{"formula": "nickel aluminum silicide (NiAlSi)", "sg": "Cmce", "case": "(210) face, no spin", "xc": "DFT-r2SCAN", "surface energy per unit area [J m⁻²]": 1.6}
{"formula": "Ba3Ge6O9N4", "sg": "P3", "xc": "r²SCAN shifted to the HSE06 gap", "direct absorption onset at α = 1 μm⁻¹ [eV]": 5.29, "theoretical energy difference ΔE (absorption onset minus band gap) [eV]": 0.53, "direct absorption onset at α = 10 μm⁻¹ [eV]": 5.84, "linear absorption coefficient (direct transitions, 589 nm) [per μm]": 0.00, "limiting efficiency of a 0.5-micrometre-thick solar cell based on the direct absorption spectrum [%]": 0.0}
{"formula": "sodium manganese bromide (NaMnBr5)", "sg": "P-1", "xc": "r²SCAN+U+rVV10 shifted to the HSE06 gap", "static refractive index n(0)": 3.46, "ion-clamped dielectric constant": 12.0, "refractive index at 589 nm": 1.52, "birefringence in the long-wavelength limit": 1.465, "refractive-index anisotropy at 589 nm": 0.481, "direct absorption onset at α = 1 μm⁻¹ [eV]": 0.72}
{"formula": "intermetallic SrLaY2Co", "sg": "P4/mmm", "xc": "DFT-r2SCAN", "shortest La–Co bond length [Å]": 2.70, "shortest Y–Co bond length [Å]": 2.78, "shortest Sr–Y bond length [Å]": 3.88}
{"formula": "cesium thulium zinc fluoride (Cs2TmZn3F12)", "sg": "R-3m", "xc": "DFT-r2SCAN", "formation energy from the elements [eV atom⁻¹]": -3.0}
{"formula": "Fe10OF19", "sg": "Amm2", "xc": "r²SCAN+U", "VBM offset between the two spin channels [eV]": 0.11, "spin splitting between the conduction band edges [eV]": 2.23}
{"formula": "Al3Si", "sg": "Pm-3m", "xc": "DFT-r2SCAN", "3p-projected electron count per Al site in the occupied bands": 2.0, "centre of gravity of the occupied Al 3p states with respect to the Fermi energy [eV]": -5.17, "3p-projected electron count per Si site in the occupied bands": 2.7, "centre of gravity of the occupied Si 3p states with respect to the Fermi energy [eV]": -4.54}
{"formula": "Cu3Ga2P4", "sg": "Amm2", "xc": "r²SCAN+rVV10", "crystal density [g/cm3]": 5.01, "decomposition energy (negative if stable) [meV atom⁻¹]": 30, "cohesive energy Ec [eV atom⁻¹]": 3.90, "D(EF) [per eV per atom]": 0.22}